Simulation summary

Q: What does r2SCAN+rVV10 give for the (011) surface of orthorhombic LuLaSe3 [Cmcm]?
A: The valence band maximum below the vacuum level is 5.9 eV.

Task: estimate the DFT (PBEsol) result for the (001) surface of orthorhombic perovskite SZO [Pnma] (5.8 Å thin film).
Answer: valence band maximum below the vacuum level 5.4 eV

Task: estimate the PBE0@PBE result for the (11-20) surface of rhombohedral Al3GaO6 [R-3] (4.8 Å thin film).
Answer: valence band maximum below the vacuum level 8.6 eV

Q: What does HSE06 hybrid DFT give for an isolated sheet of GaInS2 (bilayer, parallel stacking, S above a hollow site) (remark: doubtful)?
A: The valence band maximum below the vacuum level is 6.2 eV.

Task: estimate the PBE+D3(BJ) result for the (10-10) surface of wurtzite indium(III) arsenide [P63mc] (7.4 Å thin film).
Answer: valence band maximum below the vacuum level 4.9 eV
In experiments on InAs (F-43m), the surface ionisation energy is 5.3 eV (photoemission threshold).

Q: What does DFT-LDA give for an isolated sheet of HfSSe (remark: doubtful)?
A: The valence band maximum below the vacuum level is 5.8 eV.

Task: estimate the HSEsol result for the (111) surface of diamond cubic Si [Fd-3m] (12.6 Å film, hydrogen-capped).
Answer: valence band maximum below the vacuum level 5.2 eV

Q: What does HSE06@PBE give for the (11-20) surface of rhombohedral MgPbSe2 [R-3m] (6.1 Å thin film)?
A: The valence band maximum below the vacuum level is 4.8 eV.

Task: estimate the PBE+D3 result for the (010) surface of orthorhombic magnesium germanium nitride (10.0 Å thin film).
Answer: valence band maximum below the vacuum level 5.3 eV

Task: estimate the vdW-DF-cx result for an isolated sheet of tetragonal lanthanum oxyiodide (LaOI) [P4/nmm] (layer count 2).
Answer: valence band maximum below the vacuum level 6.5 eV

Task: estimate the DFT (PBEsol) result for a sheet of SrBiS2F.
Answer: valence band maximum below the vacuum level 5.2 eV

Task: estimate the r2SCAN meta-GGA result for the (100) surface of orthorhombic BiSbSe3 [Pnma] (11.6 Å thin film).
Answer: valence band maximum below the vacuum level 5.5 eV

Q: What does DFT-LDA give for the (10-10) surface of wurtzite gallium antimonide (14.9 Å thin film)?
A: The valence band maximum below the vacuum level is 4.6 eV.
Experiment gives GaSb (F-43m) a surface ionisation energy of 4.71 eV (photothreshold).

Task: estimate the vdW-DF-C09 result for the (010) surface of monoclinic AlB3N3P [Cm] (7.0 Å thin film).
Answer: valence band maximum below the vacuum level 5.1 eV

Task: estimate the HSE06 hybrid DFT result for the (0001) surface of rhombohedral boron subphosphide (B6P) [R-3m] (7.9 Å thin film).
Answer: valence band maximum below the vacuum level 6.0 eV

Q: What does DFT-LDA give for an isolated sheet of monoclinic WSSe [Cm] (1 monolayer)?
A: The valence band maximum below the vacuum level is 5.7 eV.